Simulation summary

DFT-r2SCAN run on Mn2FeCo (space group I4/mmm), (100) surface, 6.9 Å film finished: electronic DOS in a window of about ±0.2 eV centered on the Fermi energy = 1.213 states/eV per atom, spin polarization near the Fermi level = -21.09 %, maximum site-projected spin moment = 3.553 Bohr magnetons
GAM run on Sc2Ni6Si, slab model of the (100) surface, thickness ≈ 8 Å, indices referred to the ordered cell, Co substituted for the outermost Ni finished: electronic DOS in a window of about ±0.2 eV centered on the Fermi energy = 1.146 states/eV per atom, spin polarization near the Fermi level = -36.28 %, maximum site-projected spin moment = 1.451 Bohr magnetons
HISS run on SrYZn4 (space group Immm) finished: electronic DOS in a window of about ±0.2 eV centered on the Fermi energy = 0.532 states/eV per atom
DFT-PBEsol run on ZrVS2Se2 (space group P-6m2) finished: electronic DOS in a window of about ±0.2 eV centered on the Fermi energy = 0.473 states/eV per atom, spin polarization near the Fermi level = -34.82 %, maximum site-projected spin moment = 1.147 Bohr magnetons